[r2SCAN meta-GGA] Mo-Co-Ir compound MoCoIr₂ [Ama2]: largest on-site spin moment (sphere-integrated) = 1.61 Bohr magnetons, relative energy of the lowest-lying non-altermagnetic spin structure (lowest altermagnet taken as zero) = -119 meV per magnetic atom
[r2SCAN+rVV10] cesium neptunium tin sulfide Cs₃Np₃SnS₈ [R3̄m]: largest on-site spin moment (sphere-integrated) = 3.44 Bohr magnetons
[r2SCAN meta-GGA] MgTi₂MnIr₂Al₂ [P4̄m2]: largest on-site spin moment (sphere-integrated) = 3.73 Bohr magnetons
[r2SCAN meta-GGA] thallium iridium fluoride Tl₂IrF₆ [P3̄m1]: largest on-site spin moment (sphere-integrated) = 0.52 Bohr magnetons